Calculated properties

r2SCAN+U+rVV10 run on RbKMnI4 [P2_1/m, No. 11] finished: mean Bader charge (Rb) = 0.84 e, mean Bader charge (K) = 0.84 e, mean Bader charge (Mn) = 1.14 e, mean Bader charge (I) = -0.71 e
r2SCAN + SOC run on AgHg2PaBr6 [P-3m1, No. 164] finished: valence spin splitting = 0.00 meV, valence spin splitting coefficient α = 0.00 eV Å, conduction spin splitting = 0.00 meV, conduction spin splitting coefficient α = 0.00 eV Å
r2SCAN, from the Fermi surface run on Fe2Al3Si [Fd-3m] finished: mean plasma frequency = 1.05 eV
r2SCAN+rVV10 run on NTe2O7 [Pnma, No. 62] finished: energy of formation = -0.7 eV per atom
r2SCAN+rVV10 run on C12H8CuN4O2 [P2_1, No. 4] finished: elastic constant (C11) = 22.5 GPa, elastic constant (C12) = 9.4 GPa, elastic constant (C13) = 27.0 GPa, elastic constant (C22) = 19.4 GPa, elastic constant (C23) = 10.5 GPa, elastic constant (C33) = 68.9 GPa
rev-vdW-DF2 run on TaS2, nanosheet, bilayer, 0° twist, S atop S finished: density of states within about 0.2 eV of the Fermi level = 0.799 states/eV per atom, binding energy of the two layers = 0.251 J/m²
r2SCAN+U run on Ni7GeO12 [P1, No. 1] finished: density = 6.08 g/cm³, energy above competing phases = 48 meV/atom
r2SCAN meta-GGA run on LiNpNSe [R-3m] finished: electron density of states mass = 6.5 m_e, effective density of conduction states at 300 K = 4.2e+20 per cm³, distance to the next conduction band of its spin = 0.20 eV, hole mass = 1.7 m_e, hole density of states mass = 4.2 m_e, effective density of valence states at 300 K = 2.2e+20 per cm³
r2SCAN meta-GGA run on Cr2O [P-3m1], on the lattice of V2O finished: lowest optical phonon at the zone centre (negative if imaginary) = 149.3 cm⁻¹
r2SCAN meta-GGA run on D019 Mn3Ga finished: unscreened plasma energy of free electrons = 2.79 eV, lowest plasmon = 14.82 eV, sunlight absorbed by an opaque piece = 46 %, daylight through a 10 nm film = 30 %, mean interband ε2 from 800 to 2500 nm = 39
PBEsol + SOC run on Th3P4-type La3Te4 finished: resistivity rise at 300 K = 0.34 % per K, resistivity at 77 K = 39 μΩ cm, resistivity of 8nm wire along best of three axes at 300 K = 220 μΩ cm, current weighted mean free path at 300 K = 1.7 nm, Drude lifetime at 300 K = 6.0 fs, electronic thermal conductivity by Wiedemann Franz at 300 K = 3.9 W/(m K)
r2SCAN meta-GGA run on Cr2MnPt9 [P4/mmm, No. 123] finished: mean Bader charge (Cr) = 1.19 e, mean Bader charge (Mn) = 1.12 e, mean Bader charge (Pt) = -0.39 e
r2SCAN meta-GGA run on La2Rh3PtP4 [P-4m2, No. 115] finished: shear modulus = 64.2 GPa, Young's modulus = 170 GPa, Poisson ratio = 0.32, density = 8.74 g/cm³, hydrostatic bulk modulus = 158 GPa, universal anisotropy index = 0.50
r2SCAN meta-GGA run on CeZn5 [P6/mmm, No. 191] finished: states at the Fermi level per eV per atom of its element (Ce 5d) = 0.77, states at the Fermi level per eV per atom of its element (Ce 4f) = 0.64, states at the Fermi level per eV per atom of its element (Zn 3d) = 0.007
r2SCAN+rVV10 run on HgI2/PdSe2 van der Waals heterostructure finished: binding energy = 10.3 meV/Å², spacing = 3.47 Å, interface dipole = -0.0281 eV
r2SCAN meta-GGA run on AgBS2 [R3c, No. 161] finished: powder d = 15.4 pm/V, largest d with pump and harmonic polarised alike = 23.2 pm/V, Miller ratio = 0.224 pm/V